First-principles data

C1b MnPtSb | CHGNet 0.3.0 (machine-learned potential) | unit cell volume (12 atoms) 245.3 Å³ | volume per atom 20.44 Å³
BaAg2CuSe3 in P21/m | DFT-r2SCAN | volume of the unit cell (Z = 2) 326.2 Å³ | volume per atom 23.30 Å³
YNi₆Sn₄Ge₂ in P6/mmm, hexagonal | DFT-PBE | conventional cell volume (Z = 1) 207.0 Å³ | volume per atom 15.92 Å³
NaSnP in P63mc | PET-MAD-S 1.6 (machine-learned potential) | unit-cell volume (Z = 2) 151.4 Å³ | volume per atom 25.23 Å³
Bi2Pd2O7 in Fd-3m | DFT-r2SCAN | unit cell volume 1120 Å³ | number of atoms in the cell 88
PbS (lead monosulfide) in Cmcm, orthorhombic | rev-vdW-DF2 | volume of the conventional unit cell 207.8 Å³ | number of formula units Z 4
ZnIn2SnN4 in Pmn21 | r²SCAN+rVV10 | cell volume (16 atoms) 230.6 Å³
CaSiPAs in I212121 | DFT-r2SCAN | unit cell volume 366.5 Å³ | number of formula units Z 4
Sc₄S₃ in R3̄m, rhombohedral | DFT-r2SCAN | unit-cell volume (hexagonal axes, Z = 3) 398.2 Å³
KTP-type thallium titanyl phosphate | DFT-HSE06 | unit-cell volume (64 atoms) 893.4 Å³
K2TlMoCl8 in P2/m | r²SCAN+U+rVV10 | volume of the conventional unit cell 343.0 Å³ | number of atoms in the cell 12
ZnCdSeTe in Cm, monoclinic | DFT-PBEsol | cell volume V (24 atoms) 670.3 Å³ | volume per atom 27.93 Å³
SnPbS₂ in P4/mmm, tetragonal | DFT (LDA) | unit cell volume 95.36 Å³ | number of formula units Z 1
TaZrC2 in C2/m | PET-MAD-S 1.6 (machine-learned potential) | conventional cell volume 289.2 Å³ | number of formula units Z 6
BaYAgS2Se in Cmcm | CAM-B3LYP | unit cell volume (Z = 4) 634.6 Å³
SrOs2O6 in P-31m | BEEF-vdW | unit-cell volume (9 atoms) 130.7 Å³